When CuPtSe2 [#10] is calculated with r2SCAN+rVV10, the cell volume is 1359 Å³, the number of atoms in the cell is 72 and the volume per atom is 18.87 Å³. We ran r2SCAN on L12 Pt3Ga and found that its cell volume is 59.68 Å³ and its number of formula units Z is 1. When Co6BSnPb [F-43m] is calculated with BEEF-vdW, the cell volume is 448.5 Å³, the number of atoms in the cell is 36 and the volume per atom is 12.46 Å³. We ran LDA on Ti2NiCu [#11] and found that its cell volume is 103.9 Å³, its number of atoms in the cell is 8 and its volume per atom is 12.99 Å³. We ran EAM (force field) on W2Mo5 [#12] and found that its cell volume (14 atoms) is 220.8 Å³. We ran PBE on CuPt-ordered InGaP2 [R3m] and found that its cell volume (hexagonal axes) is 283.8 Å³ and its number of formula units Z is 3. We ran PET-OMat-S (machine-learned potential) on PtSnO2 [#166] and found that its cell volume (hexagonal axes, 12 atoms) is 181.6 Å³. We ran PET-OMat-S (machine-learned potential) on NbW3MoC5 [#156] and found that its cell volume (Z = 1) is 107.6 Å³ and its volume per atom is 10.76 Å³. When CoCrF5 [#15] is calculated with r2SCAN+U, the cell volume is 336.3 Å³, the number of formula units Z is 4 and the volume per atom is 12.01 Å³. We ran r2SCAN on Nb3W3PtAl [#146] and found that its cell volume (hexagonal axes) is 393.4 Å³, its number of formula units Z is 3 and its volume per atom is 16.39 Å³. We ran r2SCAN on LaAsO4 [#141] and found that its cell volume is 360.0 Å³ and its number of formula units Z is 4. We ran r2SCAN on YCuTe2 [#164] and found that its cell volume is 104.5 Å³ and its number of formula units Z is 1. When Co5NiPt2 [P4/mmm] is calculated with r2SCAN, the cell volume is 96.72 Å³ and the number of formula units Z is 1. When rock-salt GaAs [#225] is calculated with PET-MAD-S 1.6 (machine-learned potential), the cell volume is 151.0 Å³, the number of formula units Z is 4 and the volume per atom is 18.87 Å³. We ran PET-MAD-S 1.6+D3(BJ) (machine-learned potential) on Ga2TeSe [#160] and found that its cell volume (hexagonal axes) is 325.7 Å³, its number of formula units Z is 3 and its volume per atom is 27.14 Å³. We ran SevenNet-l3i5 (machine-learned potential) on HfGe2TiO8 [#12] and found that its cell volume (24 atoms) is 257.0 Å³.